DFT results

Compound  Space group  Method  Result
ordered Cs₀.₅K₀.₅PdF₃  Fm-3m, no. 225  r²SCAN+rVV10  unit-cell volume (40 atoms) 634.8 Å³; volume per atom 15.87 Å³
ordered Sn₀.₄Ge₀.₆Se₀.₂Te₀.₈  R3m, no. 160  PET-OMAD-S (machine-learned potential)  unit cell volume (hexagonal axes) 810.0 Å³; number of atoms in the cell 30
HfSn2GeO8  P2/m  DFT-PBEsol  cell volume V (12 atoms) 138.5 Å³; volume per atom 11.54 Å³
AuGaSe₂  Pna2₁, no. 33  PET-OMAD-S+D3(BJ) (machine-learned potential)  unit-cell volume (16 atoms) 363.8 Å³; volume per atom 22.74 Å³